We ran DFT (PBEsol) on rhombohedral perovskite LaNiO3 and found that its cell volume (hexagonal axes, Z = 6) is 328.1 Å³.

We ran DFT (PBE) on Ba(OH)2·H2O (Pmc21, #26) and found that its cell volume V is 177.8 Å³ and its number of atoms in the cell is 16.

When AlCrO3 (R3c) is calculated with HSE06 hybrid DFT, the unit cell volume (hexagonal axes, Z = 6) is 272.1 Å³ and the volume per atom is 9.070 Å³.

When Li3Ni3MnO8 (C2/m, #12) is calculated with PBE+U, the unit cell volume is 279.0 Å³, the number of atoms in the cell is 30 and the volume per atom is 9.300 Å³.

We ran PBE+D3(BJ) on gallium monosulfide (GaS) (R-3m, #166) and found that its volume of the conventional unit cell (hexagonal axes, 12 atoms) is 258.1 Å³ and its volume per atom is 21.51 Å³.

We ran PET-MAD-S 1.6 (machine-learned potential) on W2MoSi6 (C222) and found that its conventional cell volume (18 atoms) is 238.9 Å³ and its volume per atom is 13.27 Å³.

We ran N12-SX on InSbTe2 (Cm, #8) and found that its unit-cell volume (8 atoms) is 272.5 Å³ and its volume per atom is 34.07 Å³.

We ran r2SCAN meta-GGA on Ni3O4 (Cmmm, #65) and found that its cell volume (Z = 2) is 136.6 Å³.

We ran MACE-MPA-0 (machine-learned potential) on CsRb3Gd4S8 (R-3m, #166) and found that its volume of the conventional unit cell (hexagonal axes) is 1393 Å³ and its number of formula units Z is 3.

When ordered Cs2S0.5Te0.5 (R-3m, #166) is calculated with r2SCAN meta-GGA, the conventional cell volume (hexagonal axes) is 945.1 Å³ and the number of atoms in the cell is 18.

When calcium silicofluoride (CaSiF6) (Pn-3, #201) is calculated with r2SCAN meta-GGA, the volume of the conventional unit cell is 458.9 Å³, the number of atoms in the cell is 32 and the volume per atom is 14.34 Å³.

We ran r2SCAN meta-GGA on Y3Mg2Al (P4/mmm, #123) and found that its unit cell volume is 157.1 Å³ and its number of formula units Z is 1.

When Pb2UCoO6 (Fm-3m, #225) is calculated with OFR2 (remark: doubtful), the unit cell volume (40 atoms) is 516.9 Å³.

We ran r2SCAN meta-GGA on V6Ga2Al (P-1, #2) and found that its unit cell volume (Z = 1) is 123.1 Å³ and its volume per atom is 13.68 Å³.

We ran PET-OMat-S (machine-learned potential) on AgCu4NiIn2 (Pm, #6) and found that its conventional cell volume is 118.4 Å³, its number of formula units Z is 1 and its volume per atom is 14.80 Å³.

When MnFe7B4 (Cmm2) is calculated with PET-OMat-S (machine-learned potential), the cell volume is 217.3 Å³ and the number of formula units Z is 2.